DFT results

According to DFT-r2SCAN, Al2 Co3 Fe1 (P-3m1) has a conventional cell volume of 67.86 Å³ and a number of formula units Z of 1.
At the GFN1-xTB (tight binding) level, C6 Pb1 Si5 (P-4m2) shows a unit cell volume (Z = 1) of 145.2 Å³ and a volume per atom of 12.10 Å³.
According to DFT-r2SCAN, In2CF2 (P-3m1) has a unit-cell volume of 65.51 Å³ and a number of formula units Z of 1.
According to MACE-MPA-0 (machine-learned potential), C2 Co1 Y1 (Amm2) has a cell volume (Z = 2) of 97.30 Å³.
According to vdW-DF2, Cu1 S1 Sc1 Se1 (Cm) has a unit cell volume (Z = 6) of 515.4 Å³.
At the r2SCAN+SOC level, C1 N1 Zr3 (R-3) shows a cell volume V (hexagonal axes, 30 atoms) of 448.9 Å³.
According to DFT-PBE, Hf1 Mn6 Si6 (P6/mmm) has a unit cell volume (13 atoms) of 167.2 Å³.
At the DFT (LDA) level, Au2 Bi2 Cs3 K1 (Pm) (remark: doubtful: it relaxed to a cell whose proportions differ from the given one's by over 8%) shows a unit-cell volume (8 atoms) of 299.5 Å³ and a volume per atom of 37.43 Å³.
At the DFT-PBEsol level, Ag5 Au3 Sb4 (Pmm2) shows a unit cell volume (Z = 1) of 236.1 Å³.
At the r2SCAN+D4 level, C1 O2 (Pbcn) shows a unit cell volume (12 atoms) of 171.8 Å³ and a volume per atom of 14.32 Å³.
According to DFT-PBEsol, Cl6 Cs2 Re1 (Fm-3m) has a cell volume V of 1066 Å³ and a number of formula units Z of 4.
At the DFT-r2SCAN level, Cu1 In4 Pd15 (P4/mmm) shows a unit cell volume (Z = 1) of 312.4 Å³.
According to r2SCAN+rVV10, Be4 Ga1 Sb1 Te4 (Imm2) has a unit cell volume (20 atoms) of 472.6 Å³.
At the DFT (LDA) level, N1 P1 Ta1 Ti1 (I-4m2) shows a volume of the unit cell of 202.5 Å³ and a number of atoms in the cell of 16.
According to r2SCAN+rVV10, Au2InTe4 (I41/amd) has a conventional cell volume (28 atoms) of 867.4 Å³.
At the DFT (LDA) level, TiWInC (P-6m2) shows a cell volume (Z = 2) of 112.8 Å³.
At the r2SCAN+rVV10 level, ordered AlSb0.5P0.5 (P-4m2) shows a unit cell volume of 97.96 Å³ and a number of atoms in the cell of 4.
At the r2SCAN+rVV10 level, Ca3 Cd2 O5 (Immm) shows a unit cell volume (20 atoms) of 265.8 Å³.
At the DFT-r2SCAN level, Ce1 Ru1 Sn1 (C2/m) shows a volume of the unit cell of 274.6 Å³ and a number of formula units Z of 4.
According to DFT-r2SCAN, I1 Ni1 Si1 Sm2 (P-6m2) has a unit cell volume of 122.2 Å³ and a number of formula units Z of 1.
At the MACE-MPA-0+D3(BJ) (machine-learned potential) level, O3 S3 Sb4 (C2) shows a unit cell volume of 423.1 Å³, a number of atoms in the cell of 20 and a volume per atom of 21.15 Å³.
At the r2SCAN+D3(BJ) level, Al4 Ba2 Ga3 Ge1 (P-4m2) shows a cell volume (10 atoms) of 223.4 Å³.
At the DFT-r2SCAN level, Ge2 La2 N5 V1 (P-4) shows a unit cell volume (40 atoms) of 633.2 Å³.
According to r2SCAN+rVV10, TlLu2CuS4 (Cmcm) has a unit cell volume of 690.2 Å³ and a number of formula units Z of 4.